Task: estimate the HSE06 result for H diffusing interstitially in bixbyite Y2O3 (q = +1).
Answer: 3D migration energy barrier Em 0.94 eV

Task: estimate the r2SCAN+SOC result for electron carriers in Sr2Sb (I4/mmm) (remark: The undoped crystal's own electrons and holes change the coefficient by 10 μV/K or more up to 10²⁰ per cm³ at 300 K, up to 10²¹ at 600 K and up to 10²¹ at 900 K, and the second set's often at heavier doping and lower temperature too. Those values, of which some even have their sign reversed, hang on the overlap, and on giving electrons and holes the same relaxation time. r2SCAN can close a real gap).
Answer: Seebeck coefficient S at T = 900 K and doping concentration 1e+18 cm⁻³ -12 μV/K, Seebeck coefficient S at T = 900 K and doping concentration 1e+19 cm⁻³ -12 μV/K, Seebeck coefficient S at T = 900 K and doping concentration 1e+20 cm⁻³ -16 μV/K and Seebeck coefficient S at T = 900 K and doping concentration 1e+21 cm⁻³ -48 μV/K

Q: What does r2SCAN give for Sn7Pd2La3 (Cmmm)?
A: The perceptual lightness L* is 79, the redness (a*) is 1, the CIE 1976 b* coordinate is 0.00 and the C*ab is 1.

Task: estimate the r2SCAN+rVV10 with HSE06 band edges result for the point defect Te_Cd in ZnCd2Te3 (Cc) (site 4a at 0.0 0.25 0.5, in the growth that favours it most).
Answer: E_f(q = +2, EF = E_VBM) 1.04 eV, E_f(q = +1, EF = E_VBM) 1.17 eV, E_f(q = 0, EF = E_VBM) 1.67 eV, E_f(q = -1, EF = E_VBM) 3.06 eV and E_f(q = -2, EF = E_VBM) 4.48 eV

Q: What does HSEsol give for antiperovskite AlLu3C (Pm-3m)?
A: The volume per atom is 20.9 Å³ per atom.

Task: estimate the r2SCAN+rVV10 result for NbRuS4 (R-3m) (remark: the magnetic order is undecided).
Answer: magnetization M 0.00 Bohr magnetons per atom

Q: What does r2SCAN give for Sn2LaKO6 (I-42m) (-1% biaxial strain in the (001) plane)?
A: The strain energy is 2.717 meV per atom and the mean in-plane normal stress in the tension-positive convention is -3.030 GPa.

Q: What does r2SCAN+rVV10 give for the (110) surface of In6Cu3TlSiTe13 (P1) (remark: may be polar)?
A: The specific surface energy is 0.40 J m⁻².